Simulation summary

r²SCAN predicts that the barium bismuth oxide BaBi₂O₄ (C2/m, No. 12) has a cell volume V of 602.8 Å³ and a number of formula units Z of 4.
r²SCAN gives Mg2AgAlS4 (Aem2) a volume of the conventional unit cell (32 atoms) of 702.0 Å³.
LDA gives the zirconium selenide ZrSe₂ (P-3m1, No. 164) a unit cell volume (3 atoms) of 70.16 Å³.
PBEsol predicts that rock-salt ScSb (Fm-3m, No. 225) has a conventional cell volume (Z = 4) of 195.6 Å³.
r2SCAN+rVV10 gives La3SbAs2 (P4/nmm) a cell volume (12 atoms) of 375.0 Å³.
r²SCAN predicts that the Sr-Ga-Bi compound Sr₆Ga₂Bi (Immm, No. 71) has a volume of the unit cell (36 atoms) of 1382 Å³.
MACE-MPA-0 (machine-learned potential) gives the cadmium mercury sulfide CdHgS₂ (P-4m2, No. 115) a volume of the unit cell of 106.8 Å³, a number of formula units Z of 1 and a volume per atom of 26.71 Å³.
r²SCAN predicts that the lanthanum palladium platinum germanide La₃PdPtGe₂ (C2/c, No. 15) has a unit cell volume of 713.3 Å³ and a number of atoms in the cell of 28.
r²SCAN gives the indium sulfide InS (Pnnm, No. 58) a volume of the conventional unit cell (8 atoms) of 198.8 Å³ and a volume per atom of 24.85 Å³.
r2SCAN+rVV10 gives (NH₄)₂(HSO₄)(H₂PO₄) (P2₁, No. 4) a volume of the unit cell (Z = 2) of 403.9 Å³ and a volume per atom of 8.780 Å³.
PBE+D3 predicts that CuAg₂TeS₃I (Cm, No. 8) has a volume of the conventional unit cell of 390.9 Å³ and a number of atoms in the cell of 16.
PET-MAD-S 1.6+D3(BJ) (machine-learned potential) gives the indium aluminum phosphide InAl₂P₃ (I-4m2, No. 119) a unit-cell volume of 261.9 Å³, a number of formula units Z of 2 and a volume per atom of 21.83 Å³.